Q: What does r²SCAN give for skutterudite CoAs3 (space group Im-3)?
A: The phonon band center is 216 cm-1, the Debye temperature from the mean phonon frequency is 414 K, the maximum phonon gap width Δω_max is 0 cm-1, the energy of zero-point lattice vibrations is 40.2 meV atom⁻¹ and the gravimetric heat capacity at constant volume (298 K) is 0.319 J/(g K).

Task: estimate the GGA-PBEsol result for W5Mo (space group No. 12).
Answer: average volume per atom 15.6 Å^3/atom

Task: estimate the r2SCAN+U+rVV10 result for TiRbI3 (space group No. 1).
Answer: electron effective mass for density of states calculations 14 m0, N_C (300 K) 1.3e+21 per cm³, energy separation to the next conduction band of the same spin 0.01 eV, opposite-spin CB edge relative to the overall CB minimum 0.00 eV, hole eff. mass 6.0 m0 and m_h* (DOS) 6.9 m0

Task: estimate the r2SCAN+U result for WFe2Li4TeO12 (space group No. 1).
Answer: net magnetization 0.00 Bohr magnetons per atom

Q: What does r2SCAN+DMFT at 600 K with a fixed double counting give for MnTa (space group No. 166)?
A: The smaller of the magnetic-ion shares of the valence and conduction band edge states in DMFT, taken as 0 when no gap exists or a wide band sets it is 0.00 %.

Q: What does r²SCAN give for Ti2PdAu (space group P4/mmm)?
A: The real part of the dielectric constant at a wavelength of 633 nm is -3.5 and the ε″(633 nm) is 15.

Task: estimate the HSE result for TcTlF6 (space group No. 166).
Answer: calculated min. direct gap 1.91 eV

Q: What does r2SCAN+rVV10 give for GaSr3O (space group No. 221)?
A: The B_0 is 45 GPa.

Q: What does r²SCAN give for Eu7Cl2F12 (space group No. 174) (at 300 kelvin)?
A: The 100 × F_cubic/F_harmonic at classical thermal displacements is 21, the 4ph percentage of the scattering rate of heat-carrying modes is 15 and the wave-like tunneling share of κ_L in percent is 26.

Q: What does r²SCAN give for Bi2HoO4Cl (space group No. 123) (at 300 kelvin)?
A: The 100 × F_cubic/F_harmonic at classical thermal displacements is 15, the 4ph percentage of the scattering rate of heat-carrying modes is 8 and the wave-like tunneling share of κ_L in percent is 3.

Task: estimate the PBEsol+DMFT result for SnNi5 (space group P-62m).
Answer: largest screened d-shell local moment in the paramagnetic phase 0.199 μB, largest instantaneous d-shell moment m_inst 1.012 μB and effective mass enhancement 1.863

Q: What does r²SCAN give for Ta2CoIrGe2 (space group Pm)?
A: The m_h* along b is 0.88 m0, the hole effective mass along the a axis is 0.93 m0 and the effective hole mass along the ab-plane normal is 7.5 m0.

Task: estimate the r²SCAN result for Cd3Pb3S2Se4 (space group No. 164).
Answer: Debye temperature from elastic constants 223.2 K

Task: estimate the r²SCAN result for FeW5Nb6 (space group No. 71).
Answer: size of the spin moment per iron atom with spin-orbit interaction included 2.15 μB

Task: estimate the r2SCAN+rVV10 with HSE06 band edges result for Pnma SrIn2O4 (001) on a Pnma CaSc2O4 (001) substrate.
Answer: valence-band edge of SrIn2O4 above that of CaSc2O4 -0.24 eV and conduction-band edge of SrIn2O4 above that of CaSc2O4 -1.95 eV

Task: estimate the r²SCAN result for RuWSiGe3 (space group No. 8).
Answer: average volume per atom 14.5 Å^3/atom

Q: What does r2SCAN+rVV10 with HSE06 band edges give for the point defect V_H in C10H14Cu2I2N4Se2 (space group No. 14) (Wyck. 4e, frac. coords [0.42, 0.17, 0.08]) (remark: further charges may be stable)?
A: The (0/1-) defect level above the top of the valence band is 2.02 eV and the (0/1-) defect level below the bottom of the conduction band is 1.53 eV.

Q: What does r²SCAN give for PrBi2O4Cl (space group P4/mmm) (remark: 4f levels left out)?
A: The energy above hull (E_hull) is 0.0 meV atom⁻¹, the mass density is 7.72 g cm⁻³ and the formation energy E_f calculated with spin–orbit coupling (SOC) is -2.053 eV atom⁻¹.

Q: What does r2SCAN+rVV10 give for La3PSe2 (space group No. 164)?
A: The mean net atomic charge of La from Bader analysis is 1.60 e, the mean net atomic charge of P from Bader analysis is -1.85 e and the mean net atomic charge of Se from Bader analysis is -1.48 e.

Q: What does r²SCAN give for Lu2CdO4 (space group Pnma)?
A: The mass density is 9.61 g cm⁻³, the energy relative to the most stable decomposition products is 104 meV atom⁻¹ and the crystal binding energy relative to isolated atoms is 6.03 eV atom⁻¹.

Task: estimate the r²SCAN result for RhPt3Cu2 (space group P4/mmm).
Answer: real part of the dielectric constant at a wavelength of 633 nm -15 and ε″(633 nm) 22

Q: What does rVV10 give for the point defect Sb_Sn (site 2 of 4) in PtSn4S8Se2 (space group No. 156) (8.33% Sb-doped) (remark: doubtful)?
A: The net spin magnetic moment per cell is 0.108 μB and the maximum local spin moment is 0.016 μB.

Task: estimate the r2SCAN+rVV10 result for the 121Sb Mössbauer spectrum of Au2Sr2SbP (space group No. 187).
Answer: δ(Sb) relative to InSb 1.75 mm/s, signed quadrupole coupling constant (QCC) of Sb 6.27 mm/s, Sb-site V_zz -14.3 ×10²¹ V/m² and Sb-site field-gradient asymmetry parameter 0.00

Q: What does GGA-PBEsol give for HfTi2CrC2N2 (space group No. 8) (periodic 4/4 multilayer)?
A: The mass density is 7.916 g cm⁻³, the nearest-neighbor distance averaged over all atoms is 2.076 Å, the a is 9.983 Å, the b lattice parameter is 3.066 Å, the length of lattice vector c is 10.53 Å and the conventional unit cell angle β is 100.0 deg.

Task: estimate the MS-PBEl result for Ni7Pd (space group No. 123).
Answer: N(E) within ~0.4 eV of E_F 1.143 states/eV per atom, electron spin polarization in an energy window around E_F -70.59 % and maximum local spin moment 0.810 μB

Task: estimate the r2SCAN shifted to the HSE06 gap result for InPbF4 (space group No. 2).
Answer: n(0) 1.79, high-frequency dielectric constant 3.21, refractive index at a wavelength of 589 nm 1.84, static electronic birefringence 0.025, 589 nm birefringence 0.031 and Abbe number V_d 21

Task: estimate the r2SCAN+rVV10 result for C28H28Br2N4O10Zn (space group No. 2).
Answer: energy offset between the first and second valence bands 0.35 eV

Task: estimate the r2SCAN+rVV10 result for Hg2Cs2GeBr4 (space group No. 139).
Answer: DOS(E_F) (with SOC) 0.003 per eV per atom

Task: estimate the r2SCAN with HSE06 band edges result for a vanadium-for-Ca substitution in Ca2B6O11 (space group No. 14) (Wyck. 4e, frac. coords [0.42, 0.16, 0.64]).
Answer: (0/2-) defect level above the top of the valence band 5.83 eV, (0/2-) defect level below the bottom of the conduction band 1.69 eV, (2-/3-) defect level above the top of the valence band 6.88 eV and (2-/3-) defect level below the bottom of the conduction band 0.64 eV

Task: estimate the GGA-PBEsol result for In3CdBa (space group No. 119) (uniaxially strained by +2% along [100]).
Answer: calculated band gap 0.00 eV

Task: estimate the r²SCAN result for Na2CuF4 (space group P21/c).
Answer: formation enthalpy -2.50 eV atom⁻¹

Task: estimate the r²SCAN result for Sn12Ni4Ca (space group No. 204).
Answer: density of states at the Fermi level 0.43 per eV per atom